Computed values

crystal  symmetry  method  reflectance (λ = 450 nm) [%]  reflectance (λ = 550 nm) [%]  reflectance (λ = 633 nm) [%]  reflectance (λ = 650 nm) [%]
SrPd2AsP  No. 139  r2SCAN meta-GGA  35  47  48  49
Rb3PtP2  No. 15  r2SCAN+rVV10  27  26  25  25
Nb3V3Sb2  No. 155  r2SCAN meta-GGA  57  58  60  61
La3YGa4  No. 123  r2SCAN meta-GGA  63  63  62  63
CaZrBi  P4/nmm  r2SCAN+rVV10  41  36  38  43
Hf3CoPd2Zn3  P-62m  r2SCAN meta-GGA  49  48  52  54
Sr2NiCuGa2  No. 72  r2SCAN meta-GGA  49  54  55  56
BaFe2C2  No. 139  r2SCAN meta-GGA  31  42  52  53